We ran r2SCAN on HfMgN4Sc2 [P2/m] and found that its electron density of states mass is 0.42 m_e, its effective density of conduction states at 300 K is 6.8e+18 per cm³, its distance to the next conduction band is 2.89 eV, its hole mass is 0.62 m_e, its hole density of states mass is 0.83 m_e and its effective density of valence states at 300 K is 1.9e+19 per cm³.
We ran r2SCAN+rVV10 on Bi3SbTe6 [R-3m] and found that its electron density of states mass is 0.20 m_e, its effective density of conduction states at 300 K is 2.2e+18 per cm³, its distance to the next conduction band is 0.21 eV, its hole mass is 0.21 m_e, its hole density of states mass is 0.21 m_e and its effective density of valence states at 300 K is 2.4e+18 per cm³.
When AuBrCl3Ga [P1] is calculated with r2SCAN+rVV10, the electron density of states mass is 0.53 m_e, the effective density of conduction states at 300 K is 9.6e+18 per cm³, the distance to the next conduction band is 1.13 eV, the hole mass is 1.2 m_e, the hole density of states mass is 2.1 m_e and the effective density of valence states at 300 K is 7.6e+19 per cm³.
We ran r2SCAN on ErScO2Te [P21/m] and found that its electron density of states mass is 1.3 m_e, its effective density of conduction states at 300 K is 3.7e+19 per cm³, its distance to the next conduction band is 0.00 eV, its hole mass is 0.52 m_e, its hole density of states mass is 1.5 m_e and its effective density of valence states at 300 K is 4.4e+19 per cm³.
When Ag2C2CaO6 [R-3] is calculated with r2SCAN, the electron density of states mass is 0.65 m_e, the effective density of conduction states at 300 K is 1.3e+19 per cm³, the distance to the next conduction band is 2.68 eV, the hole mass is 6.4 m_e, the hole density of states mass is 16 m_e and the effective density of valence states at 300 K is 1.6e+21 per cm³.
We ran r2SCAN+rVV10 on Bi2PaRb [R-3m] and found that its electron density of states mass is 13 m_e, its effective density of conduction states at 300 K is 1.2e+21 per cm³, its distance to the next conduction band is 0.05 eV, its hole mass is 1.6 m_e, its hole density of states mass is 10 m_e and its effective density of valence states at 300 K is 8.4e+20 per cm³.
We ran r2SCAN on CdF6RbRh [Imma] and found that its electron density of states mass is 4.6 m_e, its effective density of conduction states at 300 K is 2.5e+20 per cm³, its distance to the next conduction band is 1.01 eV, its hole mass is 5.1 m_e, its hole density of states mass is 11 m_e and its effective density of valence states at 300 K is 9.4e+20 per cm³.
When Pu2Rb2S6Zr [C2/m] is calculated with r2SCAN+rVV10, the electron density of states mass is 17 m_e, the effective density of conduction states at 300 K is 1.7e+21 per cm³, the distance to the next conduction band of its spin is 0.00 eV, the hole density of states mass is 23 m_e, the effective density of valence states at 300 K is 2.7e+21 per cm³ and the distance to the next valence band of its spin is 0.05 eV.
We ran r2SCAN+rVV10 on Br8CdK6 [Fm-3m] and found that its electron density of states mass is 0.51 m_e, its effective density of conduction states at 300 K is 9.1e+18 per cm³, its distance to the next conduction band is 1.80 eV, its hole mass is 7.9 m_e, its hole density of states mass is 12 m_e and its effective density of valence states at 300 K is 1.1e+21 per cm³.
We ran r2SCAN+rVV10 on Br6CaCsIn [P312] and found that its electron density of states mass is 0.80 m_e, its effective density of conduction states at 300 K is 1.8e+19 per cm³, its distance to the next conduction band is 2.59 eV, its hole mass is 11 m_e, its hole density of states mass is 18 m_e and its effective density of valence states at 300 K is 1.8e+21 per cm³.
When Cs2NbSSe2 [C2/m] is calculated with r2SCAN+rVV10, the electron density of states mass is 1.8 m_e, the effective density of conduction states at 300 K is 6e+19 per cm³, the distance to the next conduction band is 0.44 eV, the hole mass is 3.7 m_e, the hole density of states mass is 6.4 m_e and the effective density of valence states at 300 K is 4.1e+20 per cm³.
When SrGeF6 [R-3] is calculated with r2SCAN, the electron density of states mass is 0.64 m_e, the effective density of conduction states at 300 K is 1.3e+19 per cm³, the distance to the next conduction band is 3.38 eV, the hole mass is 15 m_e, the hole density of states mass is 23 m_e and the effective density of valence states at 300 K is 2.8e+21 per cm³.
When DyH2Br [R-3m] is calculated with r2SCAN+rVV10, the electron density of states mass is 2.6 m_e, the effective density of conduction states at 300 K is 1.1e+20 per cm³, the distance to the next conduction band is 0.40 eV, the hole mass is 0.27 m_e, the hole density of states mass is 0.65 m_e and the effective density of valence states at 300 K is 1.3e+19 per cm³.
When Ba2RbS5U [Immm] is calculated with r2SCAN+rVV10, the electron density of states mass is 5.9 m_e, the effective density of conduction states at 300 K is 3.6e+20 per cm³, the distance to the next conduction band of its spin is 0.01 eV, the hole density of states mass is 23 m_e, the effective density of valence states at 300 K is 2.7e+21 per cm³ and the distance to the next valence band of its spin is 0.15 eV.
We ran r2SCAN on B4Mg10O20SnTi [C2/m] and found that its electron density of states mass is 16 m_e, its effective density of conduction states at 300 K is 1.6e+21 per cm³, its distance to the next conduction band is 0.01 eV, its hole mass is 8.3 m_e, its hole density of states mass is 9.6 m_e and its effective density of valence states at 300 K is 7.4e+20 per cm³.
When Li2MoO6U [P1] is calculated with r2SCAN+U, the electron density of states mass is 24 m_e, the effective density of conduction states at 300 K is 2.9e+21 per cm³, the distance to the next conduction band of its spin is 0.03 eV, the hole mass is 16 m_e, the hole density of states mass is 17 m_e and the effective density of valence states at 300 K is 1.7e+21 per cm³.
We ran r2SCAN+rVV10 on C16H12Br2CuN4 [P-1] and found that its electron density of states mass is 19 m_e, its effective density of conduction states at 300 K is 2e+21 per cm³, its distance to the next conduction band of its spin is 0.93 eV, its hole density of states mass is 12 m_e, its effective density of valence states at 300 K is 1e+21 per cm³ and its distance to the next valence band of its spin is 0.24 eV.
When BaNaO3Tl [C2/c] is calculated with r2SCAN, the electron density of states mass is 0.39 m_e, the effective density of conduction states at 300 K is 6.1e+18 per cm³, the distance to the next conduction band is 2.18 eV, the hole mass is 2.9 m_e, the hole density of states mass is 5.9 m_e and the effective density of valence states at 300 K is 3.6e+20 per cm³.
We ran r2SCAN on K2CrMoN4 [P1] and found that its electron density of states mass is 1.3 m_e, its effective density of conduction states at 300 K is 3.7e+19 per cm³, its distance to the next conduction band of its spin is 0.05 eV, its hole mass is 1.2 m_e, its hole density of states mass is 2.3 m_e and its effective density of valence states at 300 K is 9e+19 per cm³.
When Cs3Sm2TbTe6 [C2/m] is calculated with r2SCAN+rVV10, the electron density of states mass is 1.2 m_e, the effective density of conduction states at 300 K is 3.3e+19 per cm³, the distance to the next conduction band is 0.28 eV, the hole mass is 0.53 m_e, the hole density of states mass is 1.1 m_e and the effective density of valence states at 300 K is 2.8e+19 per cm³.
When MnNp3Rb2S8 [R3m] is calculated with r2SCAN+rVV10, the electron density of states mass is 13 m_e, the effective density of conduction states at 300 K is 1.2e+21 per cm³, the distance to the next conduction band of its spin is 0.02 eV, the hole mass is 3.4 m_e, the hole density of states mass is 4.1 m_e and the effective density of valence states at 300 K is 2.1e+20 per cm³.
We ran r2SCAN on Al2CO [P-4m2] and found that its electron density of states mass is 0.34 m_e, its effective density of conduction states at 300 K is 5e+18 per cm³, its distance to the next conduction band is 2.64 eV, its hole mass is 0.76 m_e, its hole density of states mass is 2.4 m_e and its effective density of valence states at 300 K is 9.1e+19 per cm³.
When Br2I2MnNa2 [Cmmm] is calculated with r2SCAN+U+rVV10, the electron density of states mass is 4.1 m_e, the effective density of conduction states at 300 K is 2.1e+20 per cm³, the distance to the next conduction band of its spin is 0.42 eV, the hole mass is 0.97 m_e, the hole density of states mass is 4.5 m_e and the effective density of valence states at 300 K is 2.4e+20 per cm³.
We ran r2SCAN on Cs4Np3O17Si4 [C2/m] and found that its electron density of states mass is 6.3 m_e, its effective density of conduction states at 300 K is 4e+20 per cm³, its distance to the next conduction band of its spin is 0.78 eV, its hole mass is 27 m_e, its hole density of states mass is 9.5 m_e and its effective density of valence states at 300 K is 7.4e+20 per cm³.
When AgPuTe2 [P-42_1m] is calculated with r2SCAN+rVV10, the electron density of states mass is 6.1 m_e, the effective density of conduction states at 300 K is 3.8e+20 per cm³, the distance to the next conduction band of its spin is 0.00 eV, the distance to the conduction bottom of the other spin is 0.87 eV, the hole mass is 0.90 m_e and the hole density of states mass is 1.8 m_e.
When S3Tl2 [Cmc2_1] is calculated with r2SCAN+rVV10, the electron density of states mass is 0.31 m_e, the effective density of conduction states at 300 K is 4.3e+18 per cm³, the distance to the next conduction band is 0.56 eV, the hole mass is 1.6 m_e, the hole density of states mass is 3.0 m_e and the effective density of valence states at 300 K is 1.3e+20 per cm³.
When F2N2Zn [P-3m1] is calculated with r2SCAN+rVV10, the electron density of states mass is 0.95 m_e, the effective density of conduction states at 300 K is 2.3e+19 per cm³, the distance to the next conduction band is 2.35 eV, the hole mass is 6.2 m_e, the hole density of states mass is 16 m_e and the effective density of valence states at 300 K is 1.6e+21 per cm³.
When ordered K1.5Na0.5PuO3 [C2/m] is calculated with r2SCAN, the electron density of states mass is 12 m_e, the effective density of conduction states at 300 K is 1e+21 per cm³, the distance to the next conduction band of its spin is 0.09 eV, the distance to the conduction bottom of the other spin is 1.19 eV, the hole mass is 2.5 m_e and the hole density of states mass is 2.6 m_e.
When TbPS4 [I41/acd] is calculated with r2SCAN, the electron density of states mass is 3.9 m_e, the effective density of conduction states at 300 K is 1.9e+20 per cm³, the distance to the next conduction band is 0.00 eV, the hole mass is 1.6 m_e, the hole density of states mass is 2.5 m_e and the effective density of valence states at 300 K is 9.7e+19 per cm³.
We ran r2SCAN on LaHfTa3O11 [C2] and found that its electron density of states mass is 8.5 m_e, its effective density of conduction states at 300 K is 6.3e+20 per cm³, its distance to the next conduction band is 0.04 eV, its hole mass is 2.0 m_e, its hole density of states mass is 2.1 m_e and its effective density of valence states at 300 K is 7.4e+19 per cm³.
We ran r2SCAN+U on CaMoO3 [P2_1/c] and found that its electron density of states mass is 2.8 m_e, its effective density of conduction states at 300 K is 1.2e+20 per cm³, its distance to the next conduction band of its spin is 0.06 eV, its hole mass is 4.1 m_e, its hole density of states mass is 6.0 m_e and its effective density of valence states at 300 K is 3.7e+20 per cm³.
We ran r2SCAN on BiFO2Zn [P4mm] and found that its electron density of states mass is 0.40 m_e, its effective density of conduction states at 300 K is 6.3e+18 per cm³, its distance to the next conduction band is 4.14 eV, its hole mass is 1.2 m_e, its hole density of states mass is 3.5 m_e and its effective density of valence states at 300 K is 1.7e+20 per cm³.